Computed values

W2O11P2 [#84] by r2SCAN+rVV10, with faces that a learned potential relaxed and DFT didn't → 5 nm particle formation energy from slabs optimized with a machine learning potential rather than DFT -2.225 eV/atom